Calculated properties

Na2Cu(NO3)4 in P21/c, No. 14 by r2SCAN -> highest lattice vibrational frequency 1559 cm-1, highest zone-center longitudinal optical phonon frequency 1558 cm-1, average phonon frequency 528 cm-1, Debye temperature θD from the average phonon frequency 1013 K, largest frequency gap in the phonon band structure 341 cm-1, zero-point vibrational energy (ZPVE) 98.2 meV per atom
SrCuSb in P63/mmc, No. 194 by r2SCAN+rVV10 (remark: may be too low, without LO-TO splitting) -> highest lattice vibrational frequency 196 cm-1
K2YbMgBi2 in P-4m2 by r2SCAN+rVV10 (remark: may be too low, without LO-TO splitting) -> highest lattice vibrational frequency 205 cm-1
KLi2BO3 in Pnma, No. 62 by r2SCAN -> highest lattice vibrational frequency 1396 cm-1, highest zone-center longitudinal optical phonon frequency 1396 cm-1, average phonon frequency 468 cm-1, Debye temperature θD from the average phonon frequency 897 K, largest frequency gap in the phonon band structure 273 cm-1, zero-point vibrational energy (ZPVE) 86.9 meV per atom
strontium orthogermanate in Fddd, No. 70 by r2SCAN -> highest lattice vibrational frequency 770 cm-1, highest zone-center longitudinal optical phonon frequency 770 cm-1, average phonon frequency 319 cm-1, Debye temperature θD from the average phonon frequency 612 K, largest frequency gap in the phonon band structure 188 cm-1, zero-point vibrational energy (ZPVE) 59.3 meV per atom
scandium fluoride in P6/mmm, No. 191 by r2SCAN -> highest lattice vibrational frequency 664 cm-1, highest zone-center longitudinal optical phonon frequency 664 cm-1, average phonon frequency 281 cm-1, Debye temperature θD from the average phonon frequency 538 K, largest frequency gap in the phonon band structure 114 cm-1, zero-point vibrational energy (ZPVE) 52.2 meV per atom
MnRhTiSe4 in Cm by r2SCAN -> highest lattice vibrational frequency 319 cm-1, average phonon frequency 156 cm-1, Debye temperature θD from the average phonon frequency 300 K, largest frequency gap in the phonon band structure 20 cm-1, zero-point vibrational energy (ZPVE) 29.0 meV per atom, specific heat at constant volume at 298 K 0.317 kJ/(kg K)
Mn3TiO8 in P63mc, No. 186 by r2SCAN+U -> highest lattice vibrational frequency 790 cm-1, average phonon frequency 432 cm-1, Debye temperature θD from the average phonon frequency 828 K, largest frequency gap in the phonon band structure 18 cm-1, zero-point vibrational energy (ZPVE) 80.3 meV per atom, specific heat at constant volume at 298 K 0.611 kJ/(kg K)
Au2Ga2Se3S in C2, No. 5 by r2SCAN -> highest lattice vibrational frequency 344 cm-1, highest zone-center longitudinal optical phonon frequency 344 cm-1, average phonon frequency 149 cm-1, Debye temperature θD from the average phonon frequency 286 K, largest frequency gap in the phonon band structure 43 cm-1, zero-point vibrational energy (ZPVE) 27.8 meV per atom
platinum(II) sulfide in P42/m, No. 84 by r2SCAN -> highest lattice vibrational frequency 443 cm-1, average phonon frequency 244 cm-1, Debye temperature θD from the average phonon frequency 468 K, largest frequency gap in the phonon band structure 154 cm-1, zero-point vibrational energy (ZPVE) 45.3 meV per atom, specific heat at constant volume at 298 K 0.191 kJ/(kg K)
LaIrO3 in Pnma, No. 62 by r2SCAN -> highest lattice vibrational frequency 627 cm-1, average phonon frequency 309 cm-1, Debye temperature θD from the average phonon frequency 594 K, largest frequency gap in the phonon band structure 24 cm-1, zero-point vibrational energy (ZPVE) 57.5 meV per atom, specific heat at constant volume at 298 K 0.266 kJ/(kg K)
europium(III) oxide in C2/m, No. 12 by r2SCAN (remark: may be too low, without LO-TO splitting) -> highest lattice vibrational frequency 515 cm-1
FeC4O4·2H2O in R-3, No. 148 by r2SCAN+U+rVV10 -> highest lattice vibrational frequency 3428 cm-1, highest zone-center longitudinal optical phonon frequency 3428 cm-1, average phonon frequency 887 cm-1, Debye temperature θD from the average phonon frequency 1701 K, largest frequency gap in the phonon band structure 1514 cm-1, zero-point vibrational energy (ZPVE) 165.0 meV per atom
LaNbO4 in Cmc21 by r2SCAN -> highest lattice vibrational frequency 866 cm-1, highest zone-center longitudinal optical phonon frequency 838 cm-1
CaCd2Sb2 in P-3m1, No. 164 by r2SCAN+rVV10 -> highest lattice vibrational frequency 195 cm-1, highest zone-center longitudinal optical phonon frequency 194 cm-1, average phonon frequency 106 cm-1, Debye temperature θD from the average phonon frequency 204 K, largest frequency gap in the phonon band structure 14 cm-1, zero-point vibrational energy (ZPVE) 19.8 meV per atom
MgHgSe2 in Pmn21, No. 31 by r2SCAN+rVV10 -> highest lattice vibrational frequency 315 cm-1, highest zone-center longitudinal optical phonon frequency 315 cm-1, average phonon frequency 147 cm-1, Debye temperature θD from the average phonon frequency 281 K, largest frequency gap in the phonon band structure 91 cm-1, zero-point vibrational energy (ZPVE) 27.3 meV per atom